Computed values

## As4 Ga4 Si1 (P31m, No. 157)
r²SCAN results
total magnetic moment per atom: 0.00 μB per atom

## Ca2Pd3Sb4 (I4/mmm)
r²SCAN results
4d orbital population per Pd atom (occupied states): 9.4
occupied Pd 4d band center relative to the Fermi level: -3.35 eV
5s orbital population per Sb atom (occupied states): 1.7
occupied Sb 5s band center relative to the Fermi level: -9.52 eV
5p orbital population per Sb atom (occupied states): 3.7
occupied Sb 5p band center relative to the Fermi level: -3.17 eV

## Ba3 La1 S4 (P2/c, No. 13)
r2SCAN+rVV10 results
shear modulus G: 30.6 GPa
elastic modulus: 77.4 GPa
Poisson's ratio: 0.27
density: 4.65 g/cm3
bulk modulus (K): 55.2 GPa
universal anisotropy: 1.3

## Hf5 Ni2 Pt1 (Ibam, No. 72)
r²SCAN results
interband imaginary permittivity ε″ at 0.5 eV: 87
interband imaginary permittivity ε″ at 0.75 eV: 61
interband imaginary permittivity ε″ at 1 eV: 45
interband imaginary permittivity ε″ at 1.25 eV: 36
interband imaginary permittivity ε″ at 1.5 eV: 28
interband imaginary permittivity ε″ at 2 eV: 21

## Br8 Cs1 Rb1 Tl2 (I-4, No. 82)
r2SCAN+rVV10 results
m_e*: 0.71 mₑ

## Heusler Ru2TiAl (Fm-3m), (111) surface
r²SCAN results
surface energy: 2.88 J m-2

## PbHg4S5 (I4/mmm)
GGA-PBEsol results
E_form: -0.14 eV atom⁻¹

## Cr2 I1 O4 P1 (P21/c, No. 14), T/K = 600
r2SCAN+U results
3rd-order/2nd-order force ratio in percent for thermal displacements with classical statistics: 21
percentage contribution of four-phonon processes to the scattering of heat-carrying phonons: 24
percentage of lattice thermal conductivity from wave-like tunnelling: 36

## Ba1 O6 V2 (P-31m, No. 162), negative charge carriers (e⁻)
r2SCAN + spin-orbit coupling results
highest power factor normalised by the relaxation time at 300 K: 20 ×10¹⁰ W/(m K² s)
highest power factor normalised by the relaxation time at 600 K: 37 ×10¹⁰ W/(m K² s)
highest power factor normalised by the relaxation time at 900 K: 46 ×10¹⁰ W/(m K² s)

## Co1 La4 O18 Si5 (Pm, No. 6)
HSE results
computed smallest valence-to-conduction band separation at the same k-point: 2.73 eV

## Pd4Ag3Sn (I4/mmm)
r²SCAN results
remark: elastically unstable
density: 11 g/cm3

## Cd1 Cs3 H5 (I4/mcm, No. 140)
N12-SX results
computed maximum bandgap in the neighbourhood of the Fermi energy: 3.631 eV
computed occupied-unoccupied gap: 3.631 eV

## Ag1 Al1 Zn4 (F-43m, No. 216)
r²SCAN results
volume-normalised absorption cross-section of a small spherical particle in water over 400–700 nm: 6.5 μm²/μm³
volume-normalised absorption cross-section of a small spherical particle in water over 700–1350 nm: 1.9 μm²/μm³

## N2 Ti1 Zr1 (R-3m, No. 166)
r²SCAN results
SC gap: 2.1 meV
relative spread of SC gap values: 39 %
λ_L: 36 nm
superconducting coherence length: 43 nm
electronic specific heat coefficient γ including electron-phonon enhancement: 6.6 mJ/(K² mol of formula units)
spin-summed Fermi-level DOS: 0.39 per eV per atom

## Ca1 O4 Y2 (311) (Fd-3m, No. 227)
r²SCAN results
surface energy: 1.37 J m-2

## β-W, As_W (14-fold site), 1-in-32 replacement
HSE results
DOS within ~0.4 eV of E_F: 0.331 states/eV per atom

## Al3 H3 Mn2 O14 Si3 (P21/m, No. 11)
revPBE+D3 results
remark: D3 may have made this false
second-order elastic constant C33: 269 GPa
second-order elastic constant C44: 61.9 GPa
second-order elastic constant C66: 86.5 GPa

## Ge1 N4 Sn1 Zn2 (I-4, No. 82)
r²SCAN results
mean Zn on-site force constant: 153 N/m
mean Sn on-site force constant: 377 N/m
mean Ge on-site force constant: 421 N/m
mean N on-site force constant: 279 N/m

## Rb2ZnGeSe4 (I-42m)
r2SCAN+rVV10 results
hole effective mass in the ab plane: 0.97 mₑ
hole mass parallel to the c-axis: 1.2 mₑ

## beta-Si3N4, (Hf_Si–Si_N) defect complex
HSE results
remark: Hf_Si–Si_N(+4) may not be converged; Hf_Si–Si_N(+3) may not be converged
(4+/3+) transition level above the valence band: 0.48 eV
(4+/3+) transition level below the conduction band: 5.30 eV

## Bi6 Cs1 Hf15 N12 (P-31m, No. 162)
r²SCAN results
E_form: -1.36 eV atom⁻¹

## Gd3 Mg2 O14 Sb3 (R-3m, No. 166)
r²SCAN results
effective density of states in the valence band at 300 K: 7.1e+19 cm^-3
energy separation to the next valence band of the same spin: 0.11 eV
separation of the valence-band edges of the two spin channels: 0.09 eV

## As1 U1 (P63/mmc, No. 194), initialized in the NiAs-type phase
DFT-LDA results
wavenumber of the lowest-lying optical phonon at the Brillouin zone centre (negative if imaginary): 94.92 cm^-1

## C10H15NO2S (P21, No. 4)
r2SCAN+rVV10 results
V_zz(N): -6.34 ×10²¹ V/m²
EFG asymmetry parameter η at the N site: 0.50
magnitude of e²qQ/h at the N site: 3.13 MHz
highest ν_NQR(N): 2.75 MHz
V_zz(S): 3.40 ×10²¹ V/m²
EFG asymmetry parameter η at the S site: 0.70

## Ag2 Bi1 S4 Y1 (P2/m, No. 10)
r2SCAN shifted to the HSE06 gap + spin-orbit coupling results
refractive index in the long-wavelength limit: 3.26
high-frequency relative permittivity: 10.6
real part of the complex refractive index at 589 nm: 4.63
long-wavelength birefringence: 0.245
589 nm birefringence: 0.627
threshold energy for direct absorption of 1 per micrometer: 1.94 eV

## La1 Rb1 Se2 (P63/mmc, No. 194)
r2SCAN+rVV10 shifted to the HSE06 gap results
refractive index in the long-wavelength limit: 2.22
high-frequency relative permittivity: 4.94
real part of the complex refractive index at 589 nm: 2.36
long-wavelength birefringence: 0.110
589 nm birefringence: 0.144
Abbe value: 11

## Ca4Rh7Bi6 (Im-3m)
r²SCAN results
magnitude of e²qQ/h at the Bi site: 136 MHz
highest ν_NQR(Bi): 22.7 MHz

## Ag2 O4 S1 (Fd-3m, No. 227)
r²SCAN results
energy above the hull (EAH): 43 meV atom⁻¹
cohesive energy (E_coh): 3.81 eV atom⁻¹
density: 5.93 g/cm3
measured: Ag2 O4 S1 (α): density 5.45 g/cm³ (302.4 K)

## N5 Ti6 (10-1) (C2/m, No. 12), top layer Ti, then Ti4N5
r²SCAN results
surface energy: 1.69 J m-2

## Pt3 Rh1 (P4/mmm, No. 123)
r²SCAN results
rhodium 4d density of states at the Fermi energy per eV per rhodium atom: 1.48
platinum 5d density of states at the Fermi energy per eV per platinum atom: 1.02

## TiPt3 on BP(001)
r²SCAN results
specific interfacial energy: 1.30 J m-2

## CH4N8O4 (Pc, No. 7)
r2SCAN+rVV10 results
m_n* at 9° to the bc-plane normal: 2.3 mₑ
m_e* (9° from [001]): 16 mₑ